- antiperovskite Ca3SnO (Pm-3m, no. 221): CAM-B3LYP unit-cell volume 111.4 Å³, number of formula units Z 1
- HoCo3B2 (P6/mmm, no. 191): r2SCAN unit-cell volume (6 atoms) 63.66 Å³, volume per atom 10.61 Å³
- MnPdSi (P-62m, no. 189): r2SCAN unit-cell volume (9 atoms) 128.2 Å³
- FeCo4Al5 (P4/mmm, no. 123): r2SCAN unit-cell volume 115.1 Å³, number of formula units Z 1
- MgHfPt2Sb2 (Pmn21, no. 31): r2SCAN+rVV10 unit-cell volume (Z = 2) 240.1 Å³, volume per atom 20.01 Å³
- Na4Pd2O (P4/nmm, no. 129): r2SCAN unit-cell volume 225.5 Å³, number of formula units Z 2, volume per atom 16.11 Å³
- MnCu2V2O8 (P-1, no. 2): PBE+U unit-cell volume (Z = 1) 184.7 Å³
- MgCoCu2B (P4/mmm, no. 123): r2SCAN unit-cell volume (5 atoms) 59.10 Å³
- tin ditelluride (P-3m1, no. 164): rVV10 unit-cell volume 98.52 Å³, number of atoms in the cell 3, volume per atom 32.84 Å³
- KPd2 (P63/mmc, no. 194): r2SCAN unit-cell volume 481.0 Å³, number of atoms in the cell 24
- CsRbPa2Se6 (Amm2, no. 38): r2SCANh unit-cell volume 662.4 Å³, number of formula units Z 2
- Au2Pd3Sn2 (C2/m, no. 12): r2SCAN unit-cell volume 244.9 Å³, number of formula units Z 2, volume per atom 17.49 Å³
- ScCuGe (P-62m, no. 189): r2SCAN+rVV10 unit-cell volume 144.6 Å³, number of formula units Z 3, volume per atom 16.07 Å³
- Ta9N4 (R-3m, no. 166): r2SCAN unit-cell volume (hexagonal axes) 1072 Å³, number of atoms in the cell 78
- cation-ordered wurtzite Zn3WN4: r2SCAN unit-cell volume (16 atoms) 195.4 Å³
- rock-salt germanium carbide (Fm-3m, no. 225): PBEsol unit-cell volume 81.82 Å³, number of atoms in the cell 8
- alpha-quartz silica (P3121, no. 152): PBEsol unit-cell volume 115.3 Å³, number of formula units Z 3, volume per atom 12.81 Å³
- TaMo3CN (Imm2, no. 44): r2SCAN unit-cell volume (12 atoms) 149.6 Å³
- Ba4B2ON4 (C2/m, no. 12): r2SCAN unit-cell volume 445.7 Å³, number of atoms in the cell 22
- Cr2Ni2C (R-3m): MACE-MPA-0 (machine-learned potential) unit-cell volume (hexagonal axes, 15 atoms) 154.9 Å³
- Ca3RuO5 (P-1, no. 2): r2SCAN unit-cell volume (Z = 4) 469.1 Å³, volume per atom 13.03 Å³
- ZrWN2 (P-6m2): PBEsol unit-cell volume 43.13 Å³, number of formula units Z 1
- KHAs2O6 (P1, no. 1): HSE06 unit-cell volume (Z = 1) 169.1 Å³
- Zn2InSn2 (I4/mmm, no. 139): HSE06 unit-cell volume (10 atoms) 239.5 Å³, volume per atom 23.95 Å³
- Ga4P3N (P-43m): PBEsol unit-cell volume (8 atoms) 140.8 Å³
- rock-salt LuS (Fm-3m): PBEsol unit-cell volume (8 atoms) 149.5 Å³, volume per atom 18.69 Å³
- LaRhP (P63/mmc): r2SCAN unit-cell volume (Z = 2) 123.7 Å³
- Ta4Co3 (P6/mmm, no. 191): r2SCAN unit-cell volume 102.1 Å³, number of atoms in the cell 7
- SrAg2GeS4 (I222, no. 23): PBEsol unit-cell volume 347.8 Å³, number of formula units Z 2
- PbZn4S5 (I4/mmm, no. 139): r2SCAN unit-cell volume (20 atoms) 372.9 Å³
- strontium fluoride (P-62m, no. 189): r2SCAN unit-cell volume (9 atoms) 130.9 Å³
- SrCu2O3 (Cmmm, no. 65): r2SCAN unit-cell volume (12 atoms) 158.8 Å³